Pu-Al compound PuAl4 (Imma, orthorhombic)
functional: GGA-PBEsol
remark: not the ground state
cell volume (20 atoms): 366.5 Å³

calcium cobalt rhenium oxide (Ca2CoReO6) (I4/m, tetragonal)
functional: GGA-PBE
conventional cell volume: 234.7 Å³
number of formula units Z: 2